Computed values

| Compound | Symmetry | Case | Theory | Remark | Result |
|---|---|---|---|---|---|
| Mg3TeO6 | R-3 | O-site Cl, site 18f at 0.03 0.2 0.4, in the growth that favours it most | r²SCAN with HSE06 band edges | - | formation energy at the VBM for charge state +1 -0.46 eV; formation energy at the VBM for charge state 0 3.71 eV; formation energy at the VBM for charge state -1 8.01 eV |
| SnS2 | Fd-3m | S-site P, in the growth that favours it most | r²SCAN with HSE06 band edges | further charges may be stable | formation energy at the VBM for charge state +2 0.02 eV; formation energy at the VBM for charge state +1 1.23 eV; formation energy at the VBM for charge state 0 1.79 eV; formation energy at the VBM for charge state -1 3.01 eV |
| α-BaSn(PO4)2 | - | Ba-site K, in the growth that favours it most | r²SCAN with HSE06 band edges | further charges may be stable | formation energy at the VBM for charge state 0 1.26 eV; formation energy at the VBM for charge state -1 2.85 eV |
| ZnGaAsS | R3m | S-site F, in the growth that favours it most | r²SCAN with HSE06 band edges | - | formation energy at the VBM for charge state +1 0.42 eV; formation energy at the VBM for charge state -1 2.57 eV; formation energy at the VBM for charge state -2 5.04 eV; formation energy at the VBM for charge state -3 6.96 eV |